crystal; space group; system; theory; result
C8H12FeK2N12; R-3; recoil-free γ-ray resonance absorption by iron-57; r2SCAN+rVV10; "Fe isomer shift relative to α-Fe -0.16 mm/s; nuclear quadrupole splitting of Fe -0.04 mm/s; principal component of the electric field gradient at the iron site -0.23 ×10²¹ V/m²; asymmetry parameter of the electric field gradient at Fe 0.00"
(O2)FeF6; P-1; recoil-free γ-ray resonance absorption by iron-57; r2SCAN+rVV10; "Fe isomer shift relative to α-Fe -0.46 mm/s; nuclear quadrupole splitting of Fe -0.39 mm/s; principal component of the electric field gradient at the iron site -2.31 ×10²¹ V/m²; local spin moment inside the Fe sphere 2.28 μ_B"